compound & space group & theory & result \\
\hline
Ti8In4BN3 & P-3m1 & r²SCAN & volume of the unit cell (16 atoms) 236.8 Å³ \\
SrFeN2 & Cmce & PBEsol & volume of the unit cell 434.6 Å³; number of atoms in the cell 32; volume per atom 13.58 Å³ \\
Be₄SiN₄ & P3m1 & r²SCAN & volume of the unit cell (9 atoms) 67.50 Å³; volume per atom 7.500 Å³ \\
BaGeH & Cmcm & r2SCAN+rVV10 & volume of the unit cell (12 atoms) 286.8 Å³ \\
Bi₄Te₅S & R-3m & optB86b-vdW & volume of the unit cell (hexagonal axes) 995.4 Å³; number of formula units Z 3; volume per atom 33.18 Å³ \\
Cs₂HgZnF₆ & R-3m & r²SCAN & volume of the unit cell (hexagonal axes) 1083 Å³; number of formula units Z 6 \\
ZnTiMoO₆ & Cm & LDA & volume of the unit cell 202.4 Å³; number of formula units Z 2 \\
In₂SnSe & I-42d & HSE06 & volume of the unit cell 527.9 Å³; number of formula units Z 4 \\
CdZn3S4 & P-4m2 & HSE12+SOC & volume of the unit cell 169.2 Å³; number of atoms in the cell 8; volume per atom 21.14 Å³ \\
MgWCl₆ & R-3 & MACE-MPA-0 (machine-learned potential) & volume of the unit cell (hexagonal axes) 580.7 Å³; number of formula units Z 3 \\
ThRu₂Ge₂ & I4/mmm & r²SCAN & volume of the unit cell 182.3 Å³; number of atoms in the cell 10; volume per atom 18.23 Å³ \\
Ge2Au2Te5 & P-3m1 & LDA & volume of the unit cell 217.3 Å³; number of atoms in the cell 9; volume per atom 24.14 Å³ \\
La₃Pt₂ & R-3 & r²SCAN & volume of the unit cell (hexagonal axes) 1257 Å³; number of formula units Z 9 \\
Ga₂Se₂Te & I4₁md & PET-MAD-S 1.6 (machine-learned potential) & volume of the unit cell (Z = 4) 579.6 Å³ \\
Ti₅Co₄Cu & P4/mmm & r²SCAN & volume of the unit cell 135.5 Å³; number of formula units Z 1 \\
CaHfTa2O8 & P2 & MACE-MPA-0 (machine-learned potential) & volume of the unit cell 152.8 Å³; number of formula units Z 1 \\